First-principles data

Crystal, Space group, Case, Functional, Magnetic moment per atom [μ_B/atom]
Mg14MnFeO16, P4/mmm, -, r²SCAN+U, 0.00
Tl3AcNp2Te6, C2/m, -, r²SCAN+rVV10, 0.67
GdCd4O(BO3)3, Cm, -, BEEF-vdW, 0.39
Sc3HfGa4, Pmma, -, r2SCAN, 0.00
AuNi2VS4, P-42m, -, N12, 0.17
VSe2, R3m, on the lattice of TaSe2, rev-vdW-DF2, 0.28
MgTi2In4, I4/mmm, -, r2SCAN, 0.00
ordered Hf0.75Ti0.25N, Pm-3m, -, r2SCAN, 0.00